rhombohedral zinc germanium dinitride [R-3m, no. 166]
functional: PET-MAD-S 1.6 (machine-learned potential)
bulk modulus B_0: 218 GPa

rhombohedral calcium europium vanadium oxide Ca2EuVO6 [R-3, no. 148]
functional: r2SCAN
ρ_calc: 4.92 g cm⁻³
formation energy with respect to competing phases: 153 meV/atom
cohesive energy: 5.77 eV atom⁻¹

Li2CuMn3N3 [Pmmn]
functional: r2SCAN
largest site-resolved magnetic moment: 2.96 μ_B
J_s: 0.00 T
absolute spin polarisation at the Fermi level: 0.0 %
energy of the lowest non-ferromagnetic order relative to the ferromagnetic state: -298 meV per magnetic atom

tetragonal Th3GeS2 [I4/mmm, no. 139]
functional: PBE
net magnetization: 0.0 Bohr magnetons per atom